Simulation summary

[GGA-PBEsol] AgBiO2 [C2/m]: maximum zone-centre phonon frequency ω_max of the modelled cell = 578.6 cm^-1
[HSE] Mg2CdS3 [Cc]: maximum zone-centre phonon frequency ω_max of the modelled cell = 345.7 cm^-1, E_mix (ref. CdS and MgS, both F-43m) = -0.792 meV per atom